Computed values

cubic PtAg$_{7}$ [Fm$\bar{3}$m] / MS2 / unit cell volume (32 atoms) 525.8 Å³
orthorhombic Zr$_{2}$SrBaO$_{6}$ [Pmm2] / PET-OMat-S (machine-learned potential) / unit cell volume 148.8 Å³ / number of atoms in the cell 10
monoclinic WTaGe$_{2}$Si$_{2}$ [C2/m] / PBE / unit cell volume 180.9 Å³ / number of formula units Z 2
monoclinic Ti$_{3}$S$_{4}$Te$_{2}$ [C2/m] / optB88-vdW / conventional cell volume (18 atoms) 417.9 Å³ / volume per atom 23.22 Å³
rhombohedral BiNaO$_{2}$ [R$\bar{3}$m] / PBE / unit cell volume (hexagonal axes) 187.1 Å³ / number of formula units Z 3
tetragonal Al$_{5}$Ir$_{2}$Ta [I4/mmm] / MS-PBEl / unit cell volume (16 atoms) 238.2 Å³
orthorhombic C$_{2}$Cl$_{4}$N$_{3}$P [Cmcm] / rVV10 / unit cell volume (Z = 4) 760.4 Å³
Ag2CaI4 [C2/m] / r2SCAN / conventional cell volume (14 atoms) 528.9 Å³